Simulation summary

- Al2 Fe1 La6 (#189): DFT-r2SCAN g(EF) 0.67 per eV per atom
- Al1 Mn1 V4 (#12): DFT-r2SCAN g(EF) 0.77 per eV per atom
- In3 Rh4 Ta1 (#123): DFT-r2SCAN g(EF) 0.53 per eV per atom
- Ag1 Pd1 Ti4 (#123): DFT-r2SCAN g(EF) 0.46 per eV per atom
- Ge1 In1 Te1 (#166): r2SCAN+rVV10 g(EF) 0.013 per eV per atom
- La1 N1 Sn1 Y2 (#123): DFT-r2SCAN g(EF) 0.65 per eV per atom
- As1 B2 Pd8 (#12): DFT-r2SCAN g(EF) 0.39 per eV per atom
- Pd1 Sn8 Y4 (#25): DFT-r2SCAN g(EF) 0.33 per eV per atom
- SrPtGa2 (Cmcm): DFT-r2SCAN g(EF) 0.47 per eV per atom
- B2 Ca3 Pd7 (#166): DFT-r2SCAN g(EF) 0.19 per eV per atom
- Ca2 Fe1 N1 Pd1 (#123): DFT-r2SCAN g(EF) 0.12 per eV per atom
- Sr3La4Te8 (C2/m): r2SCAN+rVV10 g(EF) 0.34 per eV per atom
- Fe3GaB (C2/m): DFT-r2SCAN g(EF) 0.37 per eV per atom
- Zr2PdAu (Pmc21): DFT-r2SCAN g(EF) 0.91 per eV per atom
- Rh2 Ti4 Zn3 (#12): DFT-r2SCAN g(EF) 0.56 per eV per atom
- Nb8 Rh1 Ta2 (#12): DFT-r2SCAN g(EF) 0.96 per eV per atom
- Cu1 Ga3 La2 (#69): DFT-r2SCAN g(EF) 0.74 per eV per atom
- NiPt3Ge4 (Pm): DFT-r2SCAN g(EF) 0.29 per eV per atom
- Ir1 Nb2 Pd1 (#123): DFT-r2SCAN g(EF) 0.76 per eV per atom
- HfTiRh (I4mm): DFT-r2SCAN g(EF) 0.58 per eV per atom
- Au3 Ge1 La2 (#69): DFT-r2SCAN g(EF) 0.56 per eV per atom
- Cu4 La3 (#63): DFT-r2SCAN g(EF) 0.82 per eV per atom
- La5NiZn4 (P4/mmm): DFT-r2SCAN g(EF) 0.86 per eV per atom
- B2 HoMg: DFT-r2SCAN g(EF) 1.21 per eV per atom